Simulation summary

Au₄MgSrZn₂ (R-3m) by r2SCAN meta-GGA -> DOS(EF) (with SOC) 0.34 per eV per atom
BiSb₂Sc₈ (C2/m) by r2SCAN meta-GGA -> DOS(EF) (with SOC) 0.59 per eV per atom
Ag₄InSb (F-43m) by r2SCAN meta-GGA -> DOS(EF) (with SOC) 0.31 per eV per atom
MnIr4Al3 (I4/mmm) by r2SCAN meta-GGA -> DOS(EF) (with SOC) 0.17 per eV per atom, binding energy per atom relative to free atoms (SOC included) 5.83 eV per atom
GeHfMn (I4/mmm) by r2SCAN meta-GGA -> DOS(EF) (with SOC) 0.63 per eV per atom
AgAuBaGa₂ (Imm2) by r2SCAN meta-GGA -> DOS(EF) (with SOC) 0.35 per eV per atom
AgS₄SnTi (Imma) by r2SCAN meta-GGA -> DOS(EF) (with SOC) 0.26 per eV per atom
GdPtRh (Imma) by r2SCAN meta-GGA -> DOS(EF) (with SOC) 0.73 per eV per atom